DFT results

Crystal & Space group & Theory & Remark & Magnetic moment [μB per formula unit] \\
\hline
cesium metaphosphate & Pbcm & r2SCAN0 & - & 0.00 \\
PbCuCrS$_3$ & Pnma & r2SCAN+rVV10 & the magnetic order is undecided & 3.0 \\
Rb$_2$AgBiBr$_6$ & I4/m & r2SCAN+rVV10 & - & 0.00 \\
Pr4MgNi & F-43m & r²SCAN & 4f moments left out & 0.00 \\
CoPt$_2$Cu$_2$ & R$\bar{3}$m & r²SCAN & another spin order may be lower & 2.37 \\
Zr$_3$O & P$\bar{3}$1m & r²SCAN & - & 0.00 \\
rhombohedral antimony telluride & - & rev-vdW-DF2 & - & 0.00 \\
Rb$_2$BiO$_3$ & C2 & r²SCAN & - & 0.00 \\
Zr2Hg3In3 & P4mm & r2SCAN+rVV10 & - & 0.00 \\
RbBe$_2$PuF$_8$ & R32 & r²SCAN & - & 5.00 \\
VS2 & Fd-3m & r2SCAN+SOC & another spin order may be lower & 0.99 \\
Li4Ba & I4/mmm & r²SCAN & - & 0.00 \\
BiTe2O5I & Amm2 & r2SCANh & - & 0.00 \\
CsCl-type IrGa & Pm-3m & r²SCAN & - & 0.00 \\
KCl3 & Pnnm & r²SCAN & - & 0.00 \\
NiMnF$_6$ & R$\bar{3}$ & r2SCAN+U & - & 5.00 \\
InRhO4H2 & R-3m & r²SCAN & - & 0.00 \\
Rb2S5 & C2 & r2SCAN+rVV10 & - & 0.00 \\
nickel disilicide & Fm$\bar{3}$m & r²SCAN & - & 0.00 \\
LaRhPb$_2$ & Cmcm & r²SCAN & - & 0.00 \\
Zn$_2$BiCo$_3$O$_8$ & R$\bar{3}$m & PBE+U & - & 0.00 \\
CaC2 & P-1 & r²SCAN & - & 0.00 \\
Zr$_2$Ga & I4/mcm & LDA & - & 0.00 \\
ZnCoO2 & Pmmm & AM05 & - & 0.00 \\
ZrCr$_2$MoN$_4$ & P3m1 & r²SCAN & not the ground state & 5.66 \\
NbW2MoB4 & Amm2 & r²SCAN & - & 0.00 \\
Ca4Ta3NbN8 & P63/mmc & r²SCAN & the magnetic order is undecided & 2.31 \\
Nb$_8$Sb & R$\bar{3}$ & GGA-PBE & - & 0.00 \\
BaIn6 & P4/nbm & r²SCAN & - & 0.00 \\
Li$_2$MnN$_2$ & P$\bar{3}$m1 & LAK & other calculations of this phase find no net moment & 3.0 \\
WPtGa$_4$ & F222 & r²SCAN & - & 0.00 \\
FeGaGe & Fddd & r²SCAN & - & 1.94 \\